r2SCAN predicts that In3Au3Sb (R-3) has an optical dielectric constant (real part, 633 nm) of -22 and an imaginary part of the dielectric constant at a wavelength of 633 nm of 18.
r2SCAN predicts that BiAlAu5 (P4/mmm) has a 5d-projected local density of states at the Fermi level per eV per gold atom of 0.091, a 3p-projected local density of states at the Fermi level per eV per aluminum atom of 0.39, a 6s-projected local density of states at the Fermi level per eV per bismuth atom of 0.019 and a 6p-projected local density of states at the Fermi level per eV per bismuth atom of 0.60.
HSE06 gives Mn on In's site in YInO3 (P63cm) (remark: further charges may be stable) a ZPL (e⁻ capture at q = +1) of 2.84 eV, a Franck–Condon shift for electron capture at charge +1 of 1.19 eV, an average phonon energy ⟨ħω⟩ for electron trapping at a defect of charge +1 of 73 meV, a S (Huang–Rhys, lower bound) for e⁻ capture at q = +1 of 16.4, a classical barrier for nonradiative electron capture in the +1 charge state of 0.57 eV and a peak emission energy Eem for electron capture at charge +1 (if radiative) of 1.65 eV.
HSE06 gives Ga12Ru3Fe (Amm2) a lowest q = 0 optical phonon frequency ν_opt (minus sign if imaginary) of 71.00 cm^-1.